{"formula": "Ba1 H4 I4 Sr3", "sg": "P4mm", "xc": "DD-r2SCANH with spin-orbit coupling", "calculated E_gap [eV]": 4.72}
{"formula": "Cl1 F6 N1 O2", "sg": "Cm", "xc": "r2SCAN+rVV10", "calculated E_gap [eV]": 3.70}
{"formula": "Hf2CP", "sg": "R-3m", "xc": "optB88-vdW", "density of states N(E) averaged over approximately EF ± 0.2 eV [states/eV per atom]": 0.305, "average Fermi velocity [10⁵ m/s]": 6.784}
{"formula": "Li2MoO4", "sg": "Fd-3m", "xc": "DFT (r2SCAN)", "shear modulus G [GPa]": 40, "Young's modulus of elasticity [GPa]": 101}
{"formula": "NaRhH3", "sg": "P63/mmc", "xc": "DFT (r2SCAN)", "formation energy [eV atom⁻¹]": -0.27}
{"formula": "trigonal BiPO4", "measured": "density 5.534 g/cm³ (ximengite, X-ray)", "xc": "DFT (r2SCAN)", "ρ [g/cm^3]": 5.51, "E_compound − E_competing phases [meV/atom]": 10, "cohesive energy (E_coh) [eV atom⁻¹]": 4.92}
{"formula": "CuI, doped with 10^16 cm⁻³ Zn, grown at 350 °C with anion share 0.7", "xc": "VASP (PBEsol with hybrid band edges)", "log10 p (cm^-3)": 19.07, "acceptor ionization energy [eV]": 0.150}
{"formula": "(H3O)2NaAl3F12", "sg": "R-3m", "xc": "r2SCAN+rVV10", "magnetization M [μ_B/atom]": 0.00}
{"formula": "F2 Fe1 I2 Zn1", "sg": "I4_122", "xc": "r2SCAN+U", "ρ [g/cm^3]": 5.30, "E_compound − E_competing phases [meV/atom]": 165}
{"formula": "Ag1 Cs1 F6 Fe1", "sg": "C2/c", "xc": "DFT (r2SCAN)", "ρ [g/cm^3]": 4.44, "E_compound − E_competing phases [meV/atom]": -1, "cohesive energy (E_coh) [eV atom⁻¹]": 3.83}
{"formula": "B2 Be1 Se4", "sg": "Pc", "xc": "hybrid DFT (HSE06)", "calculated E_gap [eV]": 2.91}
{"formula": "Hg3ZnCl4", "sg": "C2/m", "xc": "r2SCAN+D4", "mean atomic volume [Å3/atom]": 25.9}
{"formula": "InGaO3 II", "xc": "PBE+D3(BJ)", "remark": "without LO-TO splitting", "highest optical phonon frequency at Γ [cm⁻¹]": 646}
{"formula": "Ca4 Fe2 O7", "sg": "C2/m", "xc": "r2SCAN+U", "maximum magnetic moment on an individual atom [μ_B]": 3.67, "magnetization [T]": 0.00, "energy gain of the FM state over the most stable alternative spin configuration [meV per magnetic atom]": -276.7}
{"formula": "Fe1 La2 Li1 O6", "sg": "R-3", "xc": "DFT (r2SCAN)", "magnetization M [μ_B/atom]": 0.00}
{"formula": "Bi1 Sb3 Se1 Te5", "sg": "Cm", "case": "sheet, 2-layer", "xc": "PET-MAD-S 1.6+D3(BJ) (machine-learned potential)", "cleavage energy Ecl [J/m2]": 0.35}